{"formula": "NiAs-type IrSn", "sg": "P63/mmc", "case": "Sb substituting for Ir, 16.7% Sb", "xc": "GGA-PBEsol", "mean density of states in a window of roughly ±0.4 eV centred on E_F [states/eV per atom]": 0.503}
{"formula": "YNi2Ge2", "sg": "Fmmm", "xc": "LDA", "mean density of states in a window of roughly ±0.4 eV centred on E_F [states/eV per atom]": 0.685}
{"formula": "orthorhombic HfCoSi", "sg": "Pnma", "case": "neutral antisite Co on the Si sublattice (Co(Si)), 24-atom supercell", "xc": "GGA-PBEsol", "mean density of states in a window of roughly ±0.4 eV centred on E_F [states/eV per atom]": 0.749}
{"formula": "cubic Ti4Cu3O12", "sg": "Im-3", "xc": "OFR2", "mean density of states in a window of roughly ±0.4 eV centred on E_F [states/eV per atom]": 0.298}
{"formula": "BaAg2SnSe4", "sg": "P-42c", "xc": "GGA-PBEsol", "remark": "doubtful: the cell's symmetry or starting geometry may have kept it from a lower structure", "mean density of states in a window of roughly ±0.4 eV centred on E_F [states/eV per atom]": 0.323, "energy difference ΔE with respect to the I-42m ordered configuration [meV/atom]": 113.9}
{"formula": "tetragonal Y10CuAu", "sg": "I4/mmm", "case": "with the lattice vectors of La10CuAu", "xc": "HSE06", "mean density of states in a window of roughly ±0.4 eV centred on E_F [states/eV per atom]": 1.303}
{"formula": "Zr2Si", "sg": "Pnma", "case": "+1.2% biaxial strain in the (001) plane", "xc": "mBEEF", "mean density of states in a window of roughly ±0.4 eV centred on E_F [states/eV per atom]": 0.888}
{"formula": "tetragonal Pt5ZnAs", "sg": "P4/mmm", "case": "neutral interstitial B (B(i)), 28-atom supercell", "xc": "GGA-PBEsol", "mean density of states in a window of roughly ±0.4 eV centred on E_F [states/eV per atom]": 0.272}
{"formula": "monoclinic Au4Cu3Zn", "sg": "C2/m", "xc": "r²SCAN", "mean density of states in a window of roughly ±0.4 eV centred on E_F [states/eV per atom]": 0.300}
{"formula": "trigonal Ca3Cu2Zn2Sb4", "sg": "P-3m1", "case": "neutral antisite Zn on the Sb sublattice (Zn(Sb)) (4-fold site), 44-atom supercell", "xc": "AM05", "mean density of states in a window of roughly ±0.4 eV centred on E_F [states/eV per atom]": 0.179}
{"formula": "CuIn2S2Se2", "sg": "C2", "case": "Br substituting for Se, 1 in 10", "xc": "r2SCAN+D3(BJ)-ATM", "mean density of states in a window of roughly ±0.4 eV centred on E_F [states/eV per atom]": 0.591}
{"formula": "rhombohedral SrMo6Se8", "sg": "R-3", "case": "Mo-site Cr (Cr(Mo)), site fraction 1/12", "xc": "r²SCAN", "mean density of states in a window of roughly ±0.4 eV centred on E_F [states/eV per atom]": 0.380}
{"formula": "rhombohedral Mg2Ni3B", "sg": "R-3m", "case": "neutral antisite B on the Ni sublattice (B(Ni)), 24-atom supercell", "xc": "r2SCAN+rVV10", "mean density of states in a window of roughly ±0.4 eV centred on E_F [states/eV per atom]": 0.389}
{"formula": "tetragonal Ca2ZnGa4Al3", "sg": "P-4m2", "xc": "HSE12", "mean density of states in a window of roughly ±0.4 eV centred on E_F [states/eV per atom]": 0.163}
{"formula": "trigonal TaGe2", "sg": "P3212", "case": "Ge-site Li (Li(Ge)), site fraction 1/18", "xc": "HSE06", "mean density of states in a window of roughly ±0.4 eV centred on E_F [states/eV per atom]": 0.236}
{"formula": "tetragonal TiTaC", "sg": "I41md", "xc": "r²SCAN", "mean density of states in a window of roughly ±0.4 eV centred on E_F [states/eV per atom]": 0.570}